Calculated properties

Formula & Symmetry & System & Method & Result \\
\hline
ZrTaSnTe6 & P3m1 & - & r²SCAN & electronic density of states near the Fermi level (within about 0.2 eV) 0.432 states/eV per atom \\
orthorhombic Hf$_{2}$PdN & No. 63 & under uniaxial strain of +2% in the [100] direction & r²SCAN & electronic density of states near the Fermi level (within about 0.2 eV) 0.585 states/eV per atom; energy relative to the unstrained structure 4.128 meV/atom; applied uniaxial stress (σ > 0 for tension) 4.647 GPa \\